Calculated properties

compound  space group  system  method  remark  result
C17H17O5P  P21  H vacancy, site 2a at 0.45 0.4 0.39, in equilibrium with the phases into which the crystal would decompose  r²SCAN+rVV10 with HSE06 band edges  further charges may be stable  defect formation energy at the valence band maximum (q = +1) 2.55 eV; defect formation energy at the valence band maximum (q = 0) 2.30 eV
La<sub>3</sub>Sc  I4/mmm, #139  -  DFT-r2SCAN  -  color coordinate L* 87; a* coordinate in CIELAB color space 0.00; CIELAB b* 1; chroma C* 1
Pd<sub>5</sub>InAl<sub>2</sub>  I4/mmm, #139  -  DFT-r2SCAN  -  modulus of elasticity in shear 50 GPa; Young's modulus 135 GPa
Cu(111)/B-terminated Mo<sub>2</sub>B(001)  -  -  r²SCAN+rVV10  -  W<sub>sep</sub> 3.58 J m-2; work of adhesion (capped at twice the metal surface energy) 3.58 J m-2; Young contact angle θ<sub>Y</sub> 22 °; equilibrium interface separation d<sub>eq</sub> 1.57 Å